Computed values

Task: estimate the SevenNet-0 (machine-learned potential) result for LaY4Si2O12 (C2/m).
Answer: volume 12.9 Å³/atom

Q: What does r2SCAN give for AgHoSn (#186)?
A: The volume is 23.4 Å³/atom.

Task: estimate the r2SCAN+rVV10 result for ZrSeTe (P3m1) (+1.2% biaxial strain in the (0001) plane).
Answer: volume 28.8 Å³/atom

Task: estimate the r2SCAN result for CuGeHo (#186).
Answer: volume 18.4 Å³/atom